First-principles data

r2SCAN+rVV10 gives B-niobium(V) oxide in #15 a magnetic moment of 0.00 μB/formula unit.
revTPSS predicts that orthorhombic WGe2 (tungsten digermanide) in #62 has a magnetic moment of 0.00 μB/formula unit.
DFT (PBEsol) gives In2GeTe in P-4m2 a magnetic moment of 0.00 μB/formula unit.
r2SCAN+rVV10 gives orthorhombic NiSO4 (nickel(II) sulfate) in #63 a magnetic moment of 0.00 μB/formula unit.